Calculated properties

Crystal, Symmetry, Functional, Net moment [μB/formula unit]
EuGe₂Ni₂, "I4/mmm, #139", r2SCAN, 0.00